Computed values

Within r2SCAN+rVV10, the (001) InLa3Te2 surface (Immm, no. 71) (top layer LaTe, then LaIn) is found to have an outer atoms move out from slab middle (Te) of 0.06 Å and an outer atoms move out from slab middle (La) of -0.20 Å. Within r2SCAN, the (001) surface of BaAg (Pnma) (ending in Ba over Ag) is found to have an outer atoms move out from slab middle (Ba) of 0.14 Å. Within r2SCAN, the (001) Cu2Lu surface (Imma, no. 74) (top layer Lu, then 2 Cu) is found to have an outer atoms move out from slab middle (Lu) of -0.22 Å. Within r2SCAN, the (100) Heusler AlHfPd2 surface (Fm-3m, no. 225) (top layer half a layer of Pd, then HfAl) is found to have an outer atoms move out from slab middle (Pd) of -0.21 Å. Within r2SCAN, the (010) IrInBa4O8 surface (Cmmm, no. 65) (top layer O, then Ba2O) is found to have an outer atoms move out from slab middle (O) of -0.01 Å. The (101) surface of LaNi2Ge2 (I4/mmm) (ending in Ge over Ni) was studied in r2SCAN, where its outer atoms move out from slab middle (Ge) equals 0.01 Å. Within r2SCAN, the (112) Zr3HfO8 surface (P-1, no. 2) (top layer 2 O, then 2 O and 2 O) is found to have an outer atoms move out from slab middle (O) of -0.01 Å. Within r2SCAN, the (100) surface of ZrSnTe (P4/nmm) (ending in ZrSnTe over ZrSnTe) is found to have an outer atoms move out from slab middle (Zr) of -0.45 Å, an outer atoms move out from slab middle (Sn) of 0.26 Å and an outer atoms move out from slab middle (Te) of 0.03 Å. the (100) Sr2Ge3O8 surface (C2/m, no. 12) (top layer Sr, then O) was studied in r2SCAN, where its outer atoms move out from slab middle (Sr) equals -0.28 Å. Within r2SCAN, the (100) AlMoFe2 surface (Fm-3m, no. 225) (top layer half a layer of Fe, then MoAl) is found to have an outer atoms move out from slab middle (Fe) of -0.07 Å. the (20-1) Ir5RhB4 surface (C2/m, no. 12) (top layer half a layer of Rh, then IrB) was studied in r2SCAN, where its outer atoms move out from slab middle (Rh) equals -0.30 Å. Within r2SCAN, the (100) surface of InNbF6 (Fm-3m) (ending in F over InNbF4) is found to have an outer atoms move out from slab middle (F) of -0.31 Å. Within r2SCAN, the (100) rock-salt SnS surface (top layer SnS, then SnS) is found to have an outer atoms move out from slab middle (Sn) of -0.04 Å and an outer atoms move out from slab middle (S) of -0.14 Å. Within r2SCAN, the (121) surface of Sc3Cu4Si4 (Immm) (ending in Cu over Si) is found to have an outer atoms move out from slab middle (Cu) of -0.20 Å. the (20-1) V3Te4 surface (C2/m, no. 12) (top layer Te, then VTe) was studied in r2SCAN, where its outer atoms move out from slab middle (Te) equals 0.07 Å. the (10-10) SnCuLa3Se7 surface (P63, no. 173) (top layer half a layer of Cu, then Se) was studied in r2SCAN+rVV10, where its outer atoms move out from slab middle (Cu) equals -0.91 Å. the (001) AgLaBaSe2S surface (Cmcm, no. 63) (top layer half a layer of BaAgS, then Se) was studied in r2SCAN+rVV10, where its outer atoms move out from slab middle (Ba) equals -0.52 Å, its outer atoms move out from slab middle (S) equals 0.05 Å and its outer atoms move out from slab middle (Ag) equals -0.15 Å. Within r2SCAN, the (112) InPd6Mn surface (P4/mmm, no. 123) (top layer InPd6Mn, then InPd6Mn) is found to have an outer atoms move out from slab middle (Pd) of -0.03 Å, an outer atoms move out from slab middle (Mn) of -0.12 Å and an outer atoms move out from slab middle (In) of 0.08 Å. Within r2SCAN, the (01-11) PtB surface (P-3m1, no. 164) (top layer B, then Pt) is found to have an outer atoms move out from slab middle (B) of -0.23 Å. the (20-1) Cr2Y2Si2C surface (C2/m, no. 12) (top layer half a layer of C, then Y) was studied in r2SCAN, where its outer atoms move out from slab middle (C) equals -0.43 Å. Within r2SCAN, the (101) surface of SrPt2Ge2 (P4/nmm) (ending in half a plane of Sr over PtGe) is found to have an outer atoms move out from slab middle (Sr) of -0.19 Å. Within r2SCAN, the (10-17) Fe6Si surface (R-3m, no. 166) (top layer Fe6Si, then Fe6Si) is found to have an outer atoms move out from slab middle (Fe) of 0.00 Å and an outer atoms move out from slab middle (Si) of -0.04 Å. the (210) Co2B surface (Pnma, no. 62) (top layer B, then Co) was studied in r2SCAN, where its outer atoms move out from slab middle (B) equals -0.17 Å. Within r2SCAN, the (10-10) Zn2Cu2Eu3P4 surface (P-3m1, no. 164) (top layer half a layer of Eu, then CuZnP2) is found to have an outer atoms move out from slab middle (Eu) of -0.12 Å.